Task: estimate the PBEsol result for double perovskite strontium magnesium tungstate [No. 87].
Answer: volume of the conventional unit cell 248.7 Å³ and number of atoms in the cell 20

Q: What does PET-OMat-S (machine-learned potential) give for TaNbAgNi [No. 99]?
A: The cell volume is 65.27 Å³ and the number of formula units Z is 1.

Task: estimate the SCAN result for BaLaAuGa [No. 216].
Answer: volume of the unit cell 467.6 Å³, number of formula units Z 4 and volume per atom 29.22 Å³

Task: estimate the PBE result for YCo4Sb2 [No. 136].
Answer: cell volume (Z = 2) 228.8 Å³

Task: estimate the r²SCAN+rVV10 result for La2Mg7 [No. 166].
Answer: cell volume (hexagonal axes) 1448 Å³ and number of formula units Z 6

Q: What does PBEsol give for SnCN2H5Cl3 [No. 38]?
A: The volume of the conventional unit cell (24 atoms) is 379.2 Å³.

Task: estimate the CHGNet 0.3.0 (machine-learned potential) result for La2ReO5 [No. 87].
Answer: cell volume V (32 atoms) 486.9 Å³

Task: estimate the r²SCAN+rVV10 result for K2CdSeS [P21/m].
Answer: volume of the unit cell (10 atoms) 301.2 Å³ and volume per atom 30.12 Å³